Calculated properties

crystal & space group & functional & result \\
\hline
Zr3O & R-3c & r2SCAN & volume of the unit cell (hexagonal axes, Z = 6) 431.7 Å³ \\
monoclinic AlGaAs$_{2}$ & Cm & GFN1-xTB (tight binding) & volume of the conventional unit cell 547.6 Å³; number of formula units Z 6 \\
monoclinic Fe$_{10}$SnGe & C2/m & PBEsol & unit cell volume 281.0 Å³; number of formula units Z 2; volume per atom 11.71 Å³ \\
monoclinic SnGe$_{3}$Se$_{3}$Te & Pm & rev-vdW-DF2 & cell volume V 207.4 Å³; number of formula units Z 1 \\